formula, space group, system, theory, min. optical phonon freq. at Γ (imag. as negative) [cm^-1]
Zr2ScN3, "P-3m1, no. 164", in the unit cell of YZr2N3, PET-OMat-S (machine-learned potential), 116.6
Pb2GeTe2F2, "P-4m2, no. 115", in the unit cell of Ba2GeTe2F2, PBEsol+SOC, -62.07
InIrRuHf, "F-43m, no. 216", -, PET-OMAD-S (machine-learned potential), 149.3
CuNiNb, "I4mm, no. 107", -, r2SCAN, 156.7